At the r2SCAN+rVV10 level, Sr2Pd3Bi4 (I4/mmm) shows an E_above_hull of 0.0 meV per atom, an atomization energy per atom of 3.71 eV atom⁻¹, a D(E_F) of 0.40 per eV per atom, a bare linear specific-heat coefficient γ_b of 8.55 mJ/(mol K²), a D_calc of 9.30 g/cm³ and a DFT+SOC formation energy of -0.629 eV atom⁻¹.
According to DFT-r2SCAN, Pd3MnY2Si4 (P-4m2) has an E_above_hull of 0.0 meV per atom, an atomization energy per atom of 5.14 eV atom⁻¹, a D(E_F) of 0.40 per eV per atom, a bare linear specific-heat coefficient γ_b of 9.5 mJ/(mol K²) and a D_calc of 6.50 g/cm³.